Computed values

crystal  symmetry  functional  result
Cu4Au5Ga2  C2/m  r2SCAN  gallium electric field gradient (Vzz) -2.14 ×10²¹ V/m²; Ga quadrupolar asymmetry parameter ηQ 0.70; unsigned quadrupole coupling constant (QCC) of Ga 8.83 MHz; highest nuclear quadrupole resonance frequency of gallium 4.76 MHz
CaIrGa3Al  Pmma  r2SCAN  calcium electric field gradient (Vzz) -2.59 ×10²¹ V/m²; Ca quadrupolar asymmetry parameter ηQ 0.78; unsigned quadrupole coupling constant (QCC) of Ca 2.55 MHz; highest nuclear quadrupole resonance frequency of calcium 0.512 MHz; aluminum electric field gradient (Vzz) -7.21 ×10²¹ V/m²; Al quadrupolar asymmetry parameter ηQ 0.14
Ta2Co3Au2  R-3m  r2SCAN  tantalum electric field gradient (Vzz) 23.6 ×10²¹ V/m²; Ta quadrupolar asymmetry parameter ηQ 0.00; unsigned quadrupole coupling constant (QCC) of Ta 1811 MHz; highest nuclear quadrupole resonance frequency of tantalum 388 MHz
Fe6CN  R-3  r2SCAN  iron electric field gradient (Vzz) 1.91 ×10²¹ V/m²; Fe quadrupolar asymmetry parameter ηQ 0.88; carbon electric field gradient (Vzz) -0.10 ×10²¹ V/m²; C quadrupolar asymmetry parameter ηQ 0.00; nitrogen electric field gradient (Vzz) -0.77 ×10²¹ V/m²; N quadrupolar asymmetry parameter ηQ 0.00
RbY3Ag2Te6  C2/m  r2SCAN+rVV10  rubidium electric field gradient (Vzz) -2.78 ×10²¹ V/m²; Rb quadrupolar asymmetry parameter ηQ 0.92; unsigned quadrupole coupling constant (QCC) of Rb 8.98 MHz; highest nuclear quadrupole resonance frequency of rubidium 5.08 MHz; silver electric field gradient (Vzz) 13.2 ×10²¹ V/m²; Ag quadrupolar asymmetry parameter ηQ 0.12
YSc2MgZn4  R-3m  r2SCAN  magnesium electric field gradient (Vzz) 0.53 ×10²¹ V/m²; Mg quadrupolar asymmetry parameter ηQ 0.00; unsigned quadrupole coupling constant (QCC) of Mg 2.57 MHz; highest nuclear quadrupole resonance frequency of magnesium 0.770 MHz
MgNi2Fe3Sb(PO4)6  P1  r2SCAN+U  magnesium electric field gradient (Vzz) -2.39 ×10²¹ V/m²; Mg quadrupolar asymmetry parameter ηQ 0.66; unsigned quadrupole coupling constant (QCC) of Mg 11.5 MHz; highest nuclear quadrupole resonance frequency of magnesium 3.23 MHz; antimony electric field gradient (Vzz) -4.14 ×10²¹ V/m²; Sb quadrupolar asymmetry parameter ηQ 0.38
CsLu5Se8  C2/m  r2SCAN+rVV10  cesium electric field gradient (Vzz) 7.79 ×10²¹ V/m²; Cs quadrupolar asymmetry parameter ηQ 0.68; unsigned quadrupole coupling constant (QCC) of Cs 0.646 MHz; highest nuclear quadrupole resonance frequency of cesium 0.132 MHz
Zr9Mo4O3  P63/mmc  r2SCAN  oxygen electric field gradient (Vzz) -1.22 ×10²¹ V/m²; O quadrupolar asymmetry parameter ηQ 0.59; unsigned quadrupole coupling constant (QCC) of O 0.754 MHz; highest nuclear quadrupole resonance frequency of oxygen 0.213 MHz
CaNpF6  Fm-3m  r2SCAN+U  calcium electric field gradient (Vzz) 0.00 ×10²¹ V/m²; neptunium electric field gradient (Vzz) 0.00 ×10²¹ V/m²; fluorine electric field gradient (Vzz) 4.61 ×10²¹ V/m²; F quadrupolar asymmetry parameter ηQ 0.00
Zr6Bi2Te  Amm2  r2SCAN  bismuth electric field gradient (Vzz) -4.82 ×10²¹ V/m²; Bi quadrupolar asymmetry parameter ηQ 0.40; unsigned quadrupole coupling constant (QCC) of Bi 49.2 MHz; highest nuclear quadrupole resonance frequency of bismuth 8.09 MHz; tellurium electric field gradient (Vzz) -7.12 ×10²¹ V/m²; Te quadrupolar asymmetry parameter ηQ 0.30
TiRhPtGa  I-4m2  r2SCAN  gallium electric field gradient (Vzz) 1.35 ×10²¹ V/m²; Ga quadrupolar asymmetry parameter ηQ 0.00; unsigned quadrupole coupling constant (QCC) of Ga 5.59 MHz; highest nuclear quadrupole resonance frequency of gallium 2.79 MHz
Nb3Se3S  P63/m  r2SCAN  sulfur electric field gradient (Vzz) 1.78 ×10²¹ V/m²; S quadrupolar asymmetry parameter ηQ 0.00; unsigned quadrupole coupling constant (QCC) of S 2.98 MHz; highest nuclear quadrupole resonance frequency of sulfur 1.49 MHz
VSi  P213  r2SCAN  vanadium electric field gradient (Vzz) -0.31 ×10²¹ V/m²; V quadrupolar asymmetry parameter ηQ 0.00; unsigned quadrupole coupling constant (QCC) of V 0.395 MHz; highest nuclear quadrupole resonance frequency of vanadium 0.085 MHz; silicon electric field gradient (Vzz) -3.51 ×10²¹ V/m²; Si quadrupolar asymmetry parameter ηQ 0.00
ScTi2Ni2  P4/mbm  r2SCAN  scandium electric field gradient (Vzz) 6.85 ×10²¹ V/m²; Sc quadrupolar asymmetry parameter ηQ 0.00; unsigned quadrupole coupling constant (QCC) of Sc 36.4 MHz; highest nuclear quadrupole resonance frequency of scandium 7.81 MHz; titanium electric field gradient (Vzz) 2.20 ×10²¹ V/m²; Ti quadrupolar asymmetry parameter ηQ 0.06
Fe2AlCl8  C2/m  r2SCAN+U+rVV10  iron electric field gradient (Vzz) 6.03 ×10²¹ V/m²; Fe quadrupolar asymmetry parameter ηQ 0.46; aluminum electric field gradient (Vzz) 1.10 ×10²¹ V/m²; Al quadrupolar asymmetry parameter ηQ 0.16; unsigned quadrupole coupling constant (QCC) of Al 3.91 MHz; highest nuclear quadrupole resonance frequency of aluminum 1.17 MHz
Ta2VRu5  Pbam  r2SCAN  tantalum electric field gradient (Vzz) -4.91 ×10²¹ V/m²; Ta quadrupolar asymmetry parameter ηQ 0.98; unsigned quadrupole coupling constant (QCC) of Ta 376 MHz; highest nuclear quadrupole resonance frequency of tantalum 72.2 MHz; vanadium electric field gradient (Vzz) 3.43 ×10²¹ V/m²; V quadrupolar asymmetry parameter ηQ 0.60
WRh2Pt4  C2/m  r2SCAN  tungsten electric field gradient (Vzz) -2.62 ×10²¹ V/m²; rhodium electric field gradient (Vzz) -3.28 ×10²¹ V/m²; Rh quadrupolar asymmetry parameter ηQ 0.46
Y3TcO7  C2221  r2SCAN  technetium electric field gradient (Vzz) -9.92 ×10²¹ V/m²; Tc quadrupolar asymmetry parameter ηQ 0.29; unsigned quadrupole coupling constant (QCC) of Tc 30.9 MHz; highest nuclear quadrupole resonance frequency of technetium 5.12 MHz
Hf6Pd7Ga16  Fm-3m  r2SCAN  hafnium electric field gradient (Vzz) 8.26 ×10²¹ V/m²; Hf quadrupolar asymmetry parameter ηQ 0.00; unsigned quadrupole coupling constant (QCC) of Hf 673 MHz; highest nuclear quadrupole resonance frequency of hafnium 144 MHz
Fe7Rh  Im-3m  r2SCAN  rhodium electric field gradient (Vzz) 0.00 ×10²¹ V/m²
PdAuSn2  P-3m1  r2SCAN  palladium electric field gradient (Vzz) -6.06 ×10²¹ V/m²; Pd quadrupolar asymmetry parameter ηQ 0.00; unsigned quadrupole coupling constant (QCC) of Pd 96.8 MHz; highest nuclear quadrupole resonance frequency of palladium 29.0 MHz; tin electric field gradient (Vzz) 3.15 ×10²¹ V/m²; Sn quadrupolar asymmetry parameter ηQ 0.00
KTaOBr4  C2  r2SCAN+rVV10  potassium electric field gradient (Vzz) 0.77 ×10²¹ V/m²; K quadrupolar asymmetry parameter ηQ 0.53; unsigned quadrupole coupling constant (QCC) of K 1.13 MHz; highest nuclear quadrupole resonance frequency of potassium 0.589 MHz; tantalum electric field gradient (Vzz) -58.1 ×10²¹ V/m²; Ta quadrupolar asymmetry parameter ηQ 0.07
Ba6PtZn  P-31c  r2SCAN  barium electric field gradient (Vzz) -7.23 ×10²¹ V/m²; unsigned quadrupole coupling constant (QCC) of Ba 41.2 MHz; highest nuclear quadrupole resonance frequency of barium 20.8 MHz; zinc electric field gradient (Vzz) 0.61 ×10²¹ V/m²; Zn quadrupolar asymmetry parameter ηQ 0.00
BiPtAlO6  P-31c  r2SCAN  bismuth electric field gradient (Vzz) -8.45 ×10²¹ V/m²; Bi quadrupolar asymmetry parameter ηQ 0.00; unsigned quadrupole coupling constant (QCC) of Bi 86.2 MHz; highest nuclear quadrupole resonance frequency of bismuth 14.4 MHz; aluminum electric field gradient (Vzz) 0.34 ×10²¹ V/m²; Al quadrupolar asymmetry parameter ηQ 0.00
Cs3Sr2F7  I4/mmm  r2SCAN  strontium electric field gradient (Vzz) -0.137 ×10²¹ V/m²; Sr quadrupolar asymmetry parameter ηQ 0.00; unsigned quadrupole coupling constant (QCC) of Sr 1.01 MHz; highest nuclear quadrupole resonance frequency of strontium 0.168 MHz
MnNi4Sn  C2/m  r2SCAN  manganese electric field gradient (Vzz) 2.50 ×10²¹ V/m²; Mn quadrupolar asymmetry parameter ηQ 0.75; unsigned quadrupole coupling constant (QCC) of Mn 20.0 MHz; highest nuclear quadrupole resonance frequency of manganese 5.50 MHz; tin electric field gradient (Vzz) 4.98 ×10²¹ V/m²; Sn quadrupolar asymmetry parameter ηQ 0.98
Ba4GeP  I41/amd  r2SCAN  barium electric field gradient (Vzz) -0.58 ×10²¹ V/m²; Ba quadrupolar asymmetry parameter ηQ 0.26; unsigned quadrupole coupling constant (QCC) of Ba 3.34 MHz; highest nuclear quadrupole resonance frequency of barium 1.69 MHz; germanium electric field gradient (Vzz) 0.34 ×10²¹ V/m²; Ge quadrupolar asymmetry parameter ηQ 0.00
KCuP2S5  P21/c  r2SCAN  potassium electric field gradient (Vzz) -0.91 ×10²¹ V/m²; K quadrupolar asymmetry parameter ηQ 0.18; unsigned quadrupole coupling constant (QCC) of K 1.33 MHz; highest nuclear quadrupole resonance frequency of potassium 0.671 MHz; copper electric field gradient (Vzz) 1.86 ×10²¹ V/m²; Cu quadrupolar asymmetry parameter ηQ 0.58
MnNiSb6  C2/m  r2SCAN  manganese electric field gradient (Vzz) 1.34 ×10²¹ V/m²; Mn quadrupolar asymmetry parameter ηQ 0.62; unsigned quadrupole coupling constant (QCC) of Mn 10.7 MHz; highest nuclear quadrupole resonance frequency of manganese 3.02 MHz; nickel electric field gradient (Vzz) -1.31 ×10²¹ V/m²; Ni quadrupolar asymmetry parameter ηQ 0.48
CoMnFeS4  P4122  r2SCAN  cobalt electric field gradient (Vzz) -1.47 ×10²¹ V/m²; Co quadrupolar asymmetry parameter ηQ 0.62; unsigned quadrupole coupling constant (QCC) of Co 14.9 MHz; highest nuclear quadrupole resonance frequency of cobalt 3.06 MHz; manganese electric field gradient (Vzz) 0.55 ×10²¹ V/m²; Mn quadrupolar asymmetry parameter ηQ 0.70
RbPrNb2O7  Imma  r2SCAN  rubidium electric field gradient (Vzz) 5.41 ×10²¹ V/m²; Rb quadrupolar asymmetry parameter ηQ 0.97; unsigned quadrupole coupling constant (QCC) of Rb 17.5 MHz; highest nuclear quadrupole resonance frequency of rubidium 10.0 MHz; niobium electric field gradient (Vzz) -4.04 ×10²¹ V/m²; Nb quadrupolar asymmetry parameter ηQ 0.52